Calculations on MoW2S2Se2Te2 [P3m1] (under biaxial strain of +3% in the (0001) plane) with SevenNet-0+D3(BJ) (machine-learned potential) yield an energy relative to the unstrained structure of 24.33 meV atom⁻¹ and an avg. in-plane stress (+ = tension) of 5.994 GPa.
With PET-OMat-S (machine-learned potential), we obtain for AuAgCe2Si2 [P3m1] (-1.5% uniaxial deformation along [1-100]) an energy relative to the unstrained structure of 1.755 meV atom⁻¹ and a σ (uniaxial, tension positive) of -1.654 GPa.
With rMS-RPBEl, we obtain for Zr2IrRu3 [R-3m] (+0.75% biaxial strain in the (0001) plane) an energy relative to the unstrained structure of 2.137 meV atom⁻¹ and an avg. in-plane stress (+ = tension) of 2.938 GPa.
With PBEsol, we obtain for Ta3NbCo4Ge4 [P-43m] (+1% uniaxial strain along [110], other dimensions held) an energy relative to the unstrained structure of 1.618 meV atom⁻¹ and a σ (uniaxial, tension positive) of 3.430 GPa.
With MACE-MPA-0 (machine-learned potential), we obtain for Co3Fe3Mn [Fmm2] (+1.2% uniaxial deformation along [010]) an energy relative to the unstrained structure of 1.088 meV atom⁻¹ and a σ (uniaxial, tension positive) of 2.596 GPa.
Calculations on ZnCu2CrN [P4/mmm] ((001) biaxial strain, ε∥ = -4.5%, ε⊥ = 0) with MACE-MPA-0 (machine-learned potential) yield an energy relative to the unstrained structure of 46.89 meV atom⁻¹ and an avg. in-plane stress (+ = tension) of -17.20 GPa.
With MACE-MPA-0 (machine-learned potential), we obtain for InAgGeSe4 [I-4] (+0.5% uniaxial deformation along [001]) an energy relative to the unstrained structure of 0.059 meV atom⁻¹ and a σ (uniaxial, tension positive) of 0.143 GPa.
With r2SCAN, we obtain for Zn2CdCaS4 [Amm2] (-0.75% uniaxial deformation along [100]) an energy relative to the unstrained structure of 0.257 meV atom⁻¹ and a σ (uniaxial, tension positive) of -0.472 GPa.